compound & symmetry & method & remark & result \\
\hline
monoclinic K3SmAs2S8 & C2/c & rev-vdW-DF2 & - & volume of the unit cell (56 atoms) 1521 Å³; volume per atom 27.16 Å³ \\
Ca2Cu4SeS3 & Cm & PBEsol & - & volume of the unit cell 342.0 Å³; number of formula units Z 2 \\
TaFeNi2 & P4/mmm & PBEsol & - & volume of the unit cell (4 atoms) 47.37 Å³ \\
cubic TiNi4Pt & F-43m & r²SCAN & - & volume of the unit cell 287.0 Å³; number of atoms in the cell 24; volume per atom 11.96 Å³ \\
MgHgBeS3 & P3m1 & PET-OMAD-S+D3(BJ) (machine-learned potential) & - & volume of the unit cell 118.9 Å³; number of atoms in the cell 6 \\
monoclinic Ca2LaYIr2Zn2 & C2 & SevenNet-l3i5 (machine-learned potential) & - & volume of the unit cell (32 atoms) 774.5 Å³ \\
trigonal Rb3MgNi2F9 & P-3m1 & r2SCAN+U & - & volume of the unit cell 202.3 Å³; number of atoms in the cell 15; volume per atom 13.49 Å³ \\
monoclinic SbTe2 & C2/m & BEEF-vdW & - & volume of the unit cell 884.3 Å³; number of formula units Z 8 \\
BeCN2 & I-4m2 & r²SCAN & - & volume of the unit cell 75.60 Å³; number of atoms in the cell 8 \\
tetragonal HfNi4S4 & I-42m & HSE06 & - & volume of the unit cell 295.7 Å³; number of formula units Z 2 \\
cubic Ti3W5 & Im-3m & OFR2 & - & volume of the unit cell (Z = 2) 250.1 Å³; volume per atom 15.63 Å³ \\
hexagonal Er2Ni12P7 & P-6 & PBE & - & volume of the unit cell 258.1 Å³; number of atoms in the cell 21 \\
triclinic CuTiPS5 & P-1 & HSE06+D3 & - & volume of the unit cell (Z = 4) 627.5 Å³; volume per atom 19.61 Å³ \\
Sc2MnAgC & P4/mmm & MACE-MPA-0 (machine-learned potential) & - & volume of the unit cell (Z = 1) 79.05 Å³ \\
tetragonal Hf4P5 & I4/m & MS-B86bl & - & volume of the unit cell (Z = 2) 349.4 Å³ \\
cubic PdBiSe & P213 & rSCAN & - & volume of the unit cell 274.3 Å³; number of formula units Z 4; volume per atom 22.86 Å³ \\
monoclinic ordered ReMoS1.5SeTe1.5 & Cm & PBE+D3(BJ) & - & volume of the unit cell 482.5 Å³; number of atoms in the cell 24; volume per atom 20.10 Å³ \\
monoclinic sodium metaborate & C2/c & r2SCAN+D3(BJ) & - & volume of the unit cell (16 atoms) 162.4 Å³ \\
monoclinic Ga4Al2P5N & C2 & r²SCAN & - & volume of the unit cell 441.7 Å³; number of atoms in the cell 24 \\
Li8S & Immm & PBEsol & - & volume of the unit cell 369.7 Å³; number of formula units Z 2 \\
tetragonal ordered Na0.5Li0.5BO2 & I-4 & r²SCAN & - & volume of the unit cell (16 atoms) 126.1 Å³ \\
triclinic Mg5ZnTeS2Se3 & P1 & LDA & - & volume of the unit cell 299.3 Å³; number of atoms in the cell 12; volume per atom 24.94 Å³ \\
trigonal ordered ZnS0.75Se0.25 & P3m1 & Stillinger-Weber (force field) & - & volume of the unit cell 164.8 Å³; number of atoms in the cell 8 \\
trigonal TiZrS4 & P3m1 & PET-MAD-S 1.6+D3(BJ) (machine-learned potential) & - & volume of the unit cell 127.1 Å³; number of formula units Z 1; volume per atom 21.19 Å³ \\
Yb2CdS4 thiospinel & - & PBEsol & - & volume of the unit cell 1336 Å³; number of formula units Z 8; volume per atom 23.86 Å³ \\
tetragonal MgSnP2 & I-42d & r²SCAN & - & volume of the unit cell 400.3 Å³; number of formula units Z 4 \\
orthorhombic AuAlS2 & Pccm & LDA & doubtful: it relaxed to a cell whose proportions differ from the given one's by over 8% & volume of the unit cell (8 atoms) 159.2 Å³ \\
EuAgTeF & P4/nmm & r²SCAN & - & volume of the unit cell 177.2 Å³; number of formula units Z 2 \\
rhombohedral VMo4 & R-3m & PBEsol & - & volume of the unit cell (hexagonal axes) 222.4 Å³; number of formula units Z 3 \\
tetragonal TiCoGa5 & P4/mmm & rev-vdW-DF2 & - & volume of the unit cell (7 atoms) 107.3 Å³; volume per atom 15.32 Å³ \\
NiAs-type chromium monoantimonide & - & PBEsol & - & volume of the unit cell (Z = 2) 77.26 Å³ \\
rock-salt titanium(III) nitride & - & MEAM (force field) & - & volume of the unit cell 76.87 Å³; number of formula units Z 4; volume per atom 9.609 Å³ \\